Simulation summary

[DFT-r2SCAN] C6 Mg1 N6 Na4 S6 (space group P-31c): occupation n_2p per C atom = 2.1, barycentre of the filled part of the C 2p band referenced to the valence band edge Ev = -3.75 eV, occupation n_2p per N atom = 3.8, barycentre of the filled part of the N 2p band referenced to the valence band edge Ev = -3.09 eV, occupation n_3p per S atom = 4.4, barycentre of the filled part of the S 3p band referenced to the valence band edge Ev = -1.72 eV
[r2SCAN+rVV10] At1 Cs3 Sb1 (space group C2/m): occupation n_5p per Cs atom = 6.0, barycentre of the filled part of the Cs 5p band referenced to the valence band edge Ev = -10.30 eV, occupation n_5s per Sb atom = 1.8, barycentre of the filled part of the Sb 5s band referenced to the valence band edge Ev = -7.89 eV, occupation n_5p per Sb atom = 4.4, barycentre of the filled part of the Sb 5p band referenced to the valence band edge Ev = -1.07 eV
[r2SCAN+rVV10] Ag1 K2 Ta1 Te4 (space group Fddd): occupation n_3p per K atom = 6.0, barycentre of the filled part of the K 3p band referenced to the valence band edge Ev = -14.12 eV, occupation n_4d per Ag atom = 9.8, barycentre of the filled part of the Ag 4d band referenced to the valence band edge Ev = -4.13 eV, occupation n_5d per Ta atom = 3.9, barycentre of the filled part of the Ta 5d band referenced to the valence band edge Ev = -2.22 eV
[DFT-r2SCAN] Al2 Co1 Ga1 (space group Cmcm): occupation n_3d per Co atom = 8.0, normalized first moment of the occupied Co 3d projected density of states about EF = -2.16 eV, occupation n_4s per Ga atom = 1.1, normalized first moment of the occupied Ga 4s projected density of states about EF = -6.48 eV, occupation n_4p per Ga atom = 2.1, normalized first moment of the occupied Ga 4p projected density of states about EF = -4.60 eV
[r2SCAN+rVV10] C19H12F5NO2S (space group P-1): occupation n_2p per C atom = 2.7, barycentre of the filled part of the C 2p band referenced to the valence band edge Ev = -5.12 eV, occupation n_1s per H atom = 0.7, barycentre of the filled part of the H 1s band referenced to the valence band edge Ev = -5.77 eV, occupation n_2p per O atom = 4.8, barycentre of the filled part of the O 2p band referenced to the valence band edge Ev = -3.86 eV
[DFT-r2SCAN] Al7 Au3 Ce1 (space group R-3c): occupation n_3p per Al atom = 2.2, normalized first moment of the occupied Al 3p projected density of states about EF = -3.70 eV
[DFT-r2SCAN] glaserite-type Cs1.5Na0.5MoO4: occupation n_5p per Cs atom = 5.9, barycentre of the filled part of the Cs 5p band referenced to the valence band edge Ev = -5.75 eV, occupation n_4d per Mo atom = 3.5, barycentre of the filled part of the Mo 4d band referenced to the valence band edge Ev = -2.90 eV, occupation n_2p per O atom = 4.9, barycentre of the filled part of the O 2p band referenced to the valence band edge Ev = -1.24 eV
[DFT-r2SCAN] KLiCrO4 (space group Pna21): occupation n_3p per K atom = 6.0, barycentre of the filled part of the K 3p band referenced to the valence band edge Ev = -10.81 eV, occupation n_3d per Cr atom = 3.9, barycentre of the filled part of the Cr 3d band referenced to the valence band edge Ev = -3.42 eV, occupation n_2p per O atom = 4.8, barycentre of the filled part of the O 2p band referenced to the valence band edge Ev = -1.81 eV
[DFT-r2SCAN] As2 Ba1 Zn2 (space group P-3m1): occupation n_4p per As atom = 4.8, barycentre of the filled part of the As 4p band referenced to the valence band edge Ev = -2.46 eV
[DFT-r2SCAN] Ce3 Pb2 Pd1 Pt2 Tl1 (space group Amm2): occupation n_5d per Ce atom = 2.1, normalized first moment of the occupied Ce 5d projected density of states about EF = -2.59 eV, occupation n_4f per Ce atom = 1.2, normalized first moment of the occupied Ce 4f projected density of states about EF = -0.31 eV, occupation n_4d per Pd atom = 9.2, normalized first moment of the occupied Pd 4d projected density of states about EF = -3.29 eV
[DFT-r2SCAN] indium sulphide (space group C2/m): occupation n_5s per In atom = 0.9, barycentre of the filled part of the In 5s band referenced to the valence band edge Ev = -5.55 eV, occupation n_5p per In atom = 1.5, occupation n_3p per S atom = 4.6, barycentre of the filled part of the S 3p band referenced to the valence band edge Ev = -1.93 eV
[DFT-r2SCAN] Ag1 Cu2 Ga8 (space group C2/m): occupation n_4p per Ga atom = 2.0, normalized first moment of the occupied Ga 4p projected density of states about EF = -4.09 eV